## Tb3Si2S8I (space group C2/c)
r2SCAN results
Si–S nearest-neighbor distance: 2.11 angstrom
Tb–S nearest-neighbor distance: 2.84 angstrom
Tb–I nearest-neighbor distance: 3.10 angstrom